First-principles data

Cd1 Na1 O4 V1 (space group No. 63)
functional: r2SCAN
field gradient Vzz (Na): -1.68 ×10²¹ V/m²
field gradient's asymmetry (Na): 0.51
quadrupole coupling size (Na): 4.21 MHz
highest NQR line (Na): 2.20 MHz
field gradient Vzz (Cd): 4.68 ×10²¹ V/m²
field gradient's asymmetry (Cd): 0.75